A (0001) slab of PdTe (palladium monotelluride) in R-3m was studied in BEEF-vdW, on RPBE's structures, where its BEEF-vdW oxygen adsorption energy E_ads equals 1.68 eV, its OOH adsorption energy (BEEF-vdW) equals 3.89 eV and its ΔΔE_ads(O − OOH) from DFT with BEEF-vdW equals -2.21 eV.
Within BEEF-vdW, on RPBE's structures, IrOTi3 (130) in Cmcm is found to have a BEEF-vdW oxygen adsorption energy E_ads of -2.79 eV, an OH adsorption energy (BEEF-vdW) of -2.12 eV and a ΔΔE_ads(O − OH) from DFT with BEEF-vdW of -0.67 eV.
Within BEEF-vdW, on RPBE's structures, the (10-14) surface of HfTiN2 in R-3m is found to have a BEEF-vdW oxygen adsorption energy E_ads of -1.12 eV.